Formula, Space group, experimental value, Method, Result
GaRu5Mg2B2, "Pmc2_1, No. 26", -, DFT-r2SCAN, energy above hull 54 meV/atom; cohesive energy 5.26 eV/atom; states at Fermi level 0.68 per eV per atom; unenhanced Sommerfeld coefficient 16.0 mJ/(mol K²); density 8.37 g/cm³
Pd9Fe2Ta, "P4/mmm, No. 123", -, DFT-r2SCAN, energy above hull 3 meV/atom; cohesive energy 4.80 eV/atom; states at Fermi level 0.26 per eV per atom; unenhanced Sommerfeld coefficient 7.3 mJ/(mol K²); density 11.77 g/cm³; formation energy with spin-orbit coupling -0.280 eV/atom
Ir2MgGe, "P4/mmm, No. 123", -, DFT-r2SCAN, energy above hull 62 meV/atom; cohesive energy 5.33 eV/atom; states at Fermi level 0.31 per eV per atom; unenhanced Sommerfeld coefficient 2.96 mJ/(mol K²); density 14.15 g/cm³; formation energy with spin-orbit coupling -0.338 eV/atom
Cu4Pd3Hf2, "C2/m, No. 12", -, DFT-r2SCAN, energy above hull 88 meV/atom; cohesive energy 4.93 eV/atom; states at Fermi level 0.29 per eV per atom; unenhanced Sommerfeld coefficient 6.21 mJ/(mol K²); density 11.73 g/cm³; formation energy with spin-orbit coupling -0.418 eV/atom
YRh2Zn2, P4/mbm, -, DFT-r2SCAN, energy above hull 61 meV/atom; cohesive energy 4.16 eV/atom; states at Fermi level 0.24 per eV per atom; unenhanced Sommerfeld coefficient 2.85 mJ/(mol K²); density 8.85 g/cm³
Co5La2B4, "Fmmm, No. 69", -, DFT-r2SCAN, energy above hull 46 meV/atom; cohesive energy 5.47 eV/atom; states at Fermi level 0.23 per eV per atom; unenhanced Sommerfeld coefficient 5.8 mJ/(mol K²); density 7.73 g/cm³
AuIrBa2C, "P4/mmm, No. 123", -, DFT-r2SCAN, energy above hull 42 meV/atom; cohesive energy 4.87 eV/atom; states at Fermi level 0.48 per eV per atom; unenhanced Sommerfeld coefficient 5.65 mJ/(mol K²); density 8.54 g/cm³; formation energy with spin-orbit coupling -0.411 eV/atom
titanium aluminide (TiAl), "Pmma, No. 51", "TiAl (L1_0, P4/mmm): cohesive energy 4.51 eV per atom, density 3.89 g/cm³", DFT-r2SCAN, energy above hull 27 meV/atom; cohesive energy 4.55 eV/atom; states at Fermi level 0.54 per eV per atom; unenhanced Sommerfeld coefficient 2.56 mJ/(mol K²); density 3.84 g/cm³
Fe19Ge12, "C2, No. 5", -, DFT-r2SCAN, energy above hull 64 meV/atom; cohesive energy 4.36 eV/atom; states at Fermi level 0.51 per eV per atom; unenhanced Sommerfeld coefficient 37.5 mJ/(mol K²); density 7.78 g/cm³
Pd2MgCa, "P4/mmm, No. 123", -, DFT-r2SCAN, energy above hull 50 meV/atom; cohesive energy 3.64 eV/atom; states at Fermi level 0.39 per eV per atom; unenhanced Sommerfeld coefficient 3.64 mJ/(mol K²); density 6.22 g/cm³
MgSc2Y3, "P4/mmm, No. 123", -, DFT-r2SCAN, energy above hull 54 meV/atom; cohesive energy 3.67 eV/atom; states at Fermi level 0.75 per eV per atom; unenhanced Sommerfeld coefficient 10.62 mJ/(mol K²); density 3.67 g/cm³
Ti2PdS4, "Fd-3m, No. 227", -, DFT-r2SCAN, energy above hull 28 meV/atom; cohesive energy 4.90 eV/atom; states at Fermi level 0.22 per eV per atom; unenhanced Sommerfeld coefficient 3.64 mJ/(mol K²); density 4.25 g/cm³